Calculated properties

| Crystal | Symmetry | Case | Functional | Remark | Result |
|---|---|---|---|---|---|
| Na5Hf2F13 | No. 12 | F-site O, 2d site at (0, 0.5, 0.5) | r2SCAN with HSE06 band edges | - | emission width at 300 K (electron capture at charge 0) 0.88 eV |
| 4H-SiC | - | Ni in an interstitial position | DD-RSH-CAM | further charges may be stable | emission width at 300 K (hole capture at charge 0) 0.48 eV |
| Ca2MgO3 | No. 164 | Mg-site Li | r2SCAN with HSE06 band edges | further charges may be stable | emission width at 300 K (electron capture at charge 0) 0.64 eV |
| orthorhombic SrSnO3 | No. 62 | Sr vacancy | r2SCAN with HSE06 band edges | - | emission width at 300 K (electron capture at charge -1) 0.61 eV |
| BaZn3Sn4O12 | No. 204 | O vacancy | r2SCAN with HSE06 band edges | further charges may be stable | emission width at 300 K (hole capture at charge 0) 0.57 eV |
| Na2Sb4O7 | C2/c | Cl on O's site, site 8f at 0.21 0.32 0.04 | r2SCAN with HSE06 band edges | further charges may be stable | emission width at 300 K (hole capture at charge -1) 0.56 eV |
| ordered Ba0.25Sr0.75F2 | No. 221 | F-site O | r2SCAN with HSE06 band edges | - | emission width at 300 K (hole capture at charge -1) 0.68 eV |
| Cs3Pr2PmS6 | No. 12 | Pr-on-Cs antisite defect, 2a position with (x, y, z) = (0, 0, 0) | r2SCAN+rVV10 with HSE06 band edges | further charges may be stable | emission width at 300 K (hole capture at charge +1) 0.39 eV |
| cubic SrTiO3 | - | Sr-site Mo | r2SCAN with HSE06 band edges | further charges may be stable; The perfect crystal gains by a distortion that a defect or a carrier set off in another calculation, so it is probably unstable at 0 K, and these numbers are for the undistorted form | emission width at 300 K (hole capture at charge +3) 0.60 eV |
| 4H-SnS2 | - | Sn-site Fe | r2SCAN+rVV10 with HSE06 band edges | - | emission width at 300 K (hole capture at charge -1) 0.28 eV |
| CaBi6V4O20 | P-1 | Si on V's site, site 2i at 0.34 0.38 0.25 | r2SCAN with HSE06 band edges | further charges may be stable | emission width at 300 K (electron capture at charge 0) 0.66 eV |
| YAG (Y3Al5O12) | - | Al-site Cr, 16a position with (x, y, z) = (0, 0, 0) | hybrid DFT (HSE06) | - | emission width at 300 K (electron capture at charge +1) 0.76 eV |